YC in Pnma by r²SCAN+rVV10 -> magnetic moment 0.00 μB per atom
ZrTi2VGe2 in P4mm by r2SCAN meta-GGA -> resistivity times mean free path, ρλ (along c) 20.29 10⁻¹⁶ Ω m²
RhOF in Pmmn, at 300 K by r²SCAN+rVV10 -> lattice thermal conductivity (a) 140 W/(m K), lattice thermal conductivity (b) 47 W/(m K), lattice thermal conductivity (c) 6.2 W/(m K)
Rb2ZnTe2 in Ibam by r²SCAN+rVV10 -> field gradient Vzz (Rb) 1.92 ×10²¹ V/m², field gradient's asymmetry (Rb) 0.99, quadrupole coupling size (Rb) 6.19 MHz, highest NQR line (Rb) 3.57 MHz, field gradient Vzz (Zn) 0.68 ×10²¹ V/m², field gradient's asymmetry (Zn) 0.70
NaTi2BrCl8 in P2_1/m, temperature: 300 by r²SCAN+U+rVV10 -> lattice thermal conductivity along c at 300 K by the Boltzmann equation in r2SCAN+U 0.51 W/(m K)
β-Ga2O3 in C2/m, Si on Ga's site next to a vacancy of O by r2SCAN meta-GGA (remark: Si_Ga–v_O(+3) has rearranged away from the named sites) -> binding energy (positive if they attract) (Si_Ga(+1) + v_O(+2) → Si_Ga–v_O(+3)) -0.53 eV
cubic Co2MnSi(111) deposited on monoclinic MnPS3(001) by r²SCAN+rVV10 -> shortest distance across 2.09 Å, interface dipole -1.07 eV
Ta8Nb in I4/mmm by r2SCAN meta-GGA -> field gradient Vzz (Nb) 1.07 ×10²¹ V/m², field gradient's asymmetry (Nb) 0.00, quadrupole coupling size (Nb) 8.25 MHz, highest NQR line (Nb) 1.38 MHz
BeZnSi2As4 in I-4 by HSEsol -> theoretical widest gap near the Fermi level 1.706 eV, theoretical gap between filled and empty levels 1.706 eV
LiNbO2 in R3m, holes by r²SCAN + spin-orbit coupling -> highest power factor over relaxation time (with a coefficient of at least 100 microvolt per K, 900 K) 24 ×10¹⁰ W/(m K² s)
C3H8ON2 in Fdd2 by r²SCAN + spin-orbit coupling -> valence spin splitting 0.00 meV, conduction spin splitting 0.00 meV
Sc6ZrN7 in R-3m by r2SCAN meta-GGA -> resistivity at 300 K of a square wire 8 nm wide in r2SCAN 49.8 μΩ cm
Cs2TaI4Cl2 in C2/m by r²SCAN+rVV10 -> band centre from the valence band top (filled shells, Cl 3p) -4.37 eV
Ti2IrAu in P4/mmm by r2SCAN meta-GGA -> bulk modulus 186 GPa
TeN2 in Fd-3m, constrained to the WN2 lattice by HSE06 hybrid DFT -> theoretical band gap 0.67 eV
Bi3SbS6 in Cmc21 by r²SCAN and r²SCAN+rVV10 (remark: has imaginary modes) -> electronic permittivity 11.8, refractive index 3.44, birefringence 0.344, reflectance below the gap 0.302, electronic polarisability 49.1 Å³ per formula unit, highest polar longitudinal frequency 328 cm-1